{"compound": "HfTa2CoB3", "space_group": "Cmcm", "method": "r2SCAN", "highest magnetic moment on any atom [Bohr magnetons]": 1.03, "magnetization [T]": 0.00, "modulus of the electron spin polarization P(E_F) [%]": 0.00, "energy change from FM to the most stable non-FM ordering [meV per magnetic atom]": -6}
{"compound": "Ga2AsP(100) (P-4m2) [zincblende (110)]/Sb2S3(100) (Pnma)", "method": "r²SCAN+rVV10 with HSE06 band edges", "barrier height for holes going from Ga2AsP to Sb2S3 [eV]": 1.18, "barrier height for electrons going from Sb2S3 to Ga2AsP [eV]": 1.15}
{"compound": "Cu2YSr", "space_group": "Amm2, orthorhombic", "method": "r2SCAN", "mean atoms-in-molecules (AIM) basin volume for Sr [Å^3]": 21.5, "mean atoms-in-molecules (AIM) basin volume for Y [Å^3]": 22.8, "mean atoms-in-molecules (AIM) basin volume for Cu [Å^3]": 28.3}
{"compound": "Pt4Rh3Cr2", "space_group": "C2/m, monoclinic", "method": "r²SCAN+rVV10", "remark": "not the ground state; doubtful", "average DOS within approximately ±0.2 eV of the Fermi level [states/eV per atom]": 0.985, "spin polarization near the Fermi level [%]": 34.64, "maximum local spin moment [Bohr magnetons]": 3.064}
{"compound": "Pt3Fe", "space_group": "Pmmm, orthorhombic", "method": "r2SCAN", "absolute value of the spin moment μ_S at the Fe site (SOC included) [Bohr magnetons]": 3.42, "total m_s (with SOC) [μB per formula unit]": 4.19}
{"compound": "Zn2Cu3Y", "space_group": "Cmmm, orthorhombic", "method": "HSE06", "cell volume per atom [Å³/atom]": 15.9}
{"compound": "GaAgMg6Ba2", "space_group": "R-3m, rhombohedral", "method": "r2SCAN", "average Bader charge of Ba [e]": 1.08, "average Bader charge of Mg [e]": 0.96, "average Bader charge of Ag [e]": -4.07, "average Bader charge of Ga [e]": -3.88}
{"compound": "GaCu5Pt2", "space_group": "Pbam, orthorhombic", "method": "r2SCAN", "5d-projected local density of states at the Fermi level per eV per platinum atom": 0.19, "3d-projected local density of states at the Fermi level per eV per copper atom": 0.077, "4s-projected local density of states at the Fermi level per eV per gallium atom": 0.053, "4p-projected local density of states at the Fermi level per eV per gallium atom": 0.29}
{"compound": "Cu2ZnO4", "space_group": "I41/amd", "method": "r²SCAN + SOC", "remark": "The undoped crystal's own electrons and holes change the coefficient by 10 μV/K or more up to 10¹⁹ per cm³ at 600 K and up to 10²⁰ at 900 K, and the second set's often at heavier doping and lower temperature too. Those values, of which some even have their sign reversed, hang on the gap, and on giving electrons and holes the same relaxation time. r2SCAN usually makes a gap too narrow. HSE06 gives these bands a gap of 2.26 eV", "intrinsic electrical conductivity divided by the relaxation time at 300 K [×10¹⁸ per Ω m s]": 4e-05, "intrinsic electrical conductivity divided by the relaxation time at 600 K [×10¹⁸ per Ω m s]": 0.062, "intrinsic electrical conductivity divided by the relaxation time at 900 K [×10¹⁸ per Ω m s]": 0.85}
{"compound": "Al11O15N", "space_group": "P1, triclinic", "system": "O self-interstitial", "method": "r²SCAN with HSE06 band edges", "(−1/−2) double acceptor level above the valence band [eV]": 4.14, "(−1/−2) double acceptor level below the conduction band [eV]": 1.81}
{"compound": "WMgLaNaO6", "space_group": "C2/m, monoclinic", "method": "HSE06", "calculated minimum direct energy gap [eV]": 4.70, "calculated E_g^SOC [eV]": 4.59, "calculated smallest same-k valence-to-conduction gap with SOC [eV]": 4.64}
{"compound": "HfSeS/PtSTe heterobilayer", "method": "r²SCAN+rVV10 with HSE06 band edges", "barrier height for electrons going from PtSTe to HfSeS [eV]": -0.858}
{"compound": "Co2Si-type dinickel germanide", "system": "(010) facet", "method": "r2SCAN", "adsorption energy of CO calculated with the r²SCAN functional [eV]": -1.78}
{"compound": "TaTmSr2O6", "space_group": "P21/c, monoclinic", "method": "r2SCAN", "vibrational contribution to the free energy at 50 K [meV/atom]": 55, "vibrational contribution to the free energy at 100 K [meV/atom]": 53, "vibrational contribution to the free energy at 200 K [meV/atom]": 41, "vibrational contribution to the free energy at 298 K [meV/atom]": 20, "vibrational contribution to the free energy at 600 K [meV/atom]": -82, "vibrational contribution to the free energy at 1000 K [meV/atom]": -274}
{"compound": "CoPt2", "space_group": "I4/mmm", "system": "(001) surface, ending in Pt over Co", "method": "r2SCAN", "shift of the outer Pt atoms toward the vacuum, relative to the slab midplane [Å]": -0.03}
{"compound": "Tl2CuZnF6", "space_group": "I4/mmm", "method": "r2SCAN", "hole eff. mass (ab plane) [m0]": 6.2, "hole effective mass along c [m0]": 1.4}